{"compound": "Co1 Pd1 Rh6", "space_group": "P4/mmm", "method": "DFT-PBEsol", "volume of the conventional unit cell [Å³]": 106.5, "number of formula units Z": 1, "volume per atom [Å³]": 13.32}
{"compound": "S3 Sr4", "space_group": "R-3m", "method": "r2SCAN+rVV10", "unit-cell volume (hexagonal axes, Z = 3) [Å³]": 655.4, "volume per atom [Å³]": 31.21}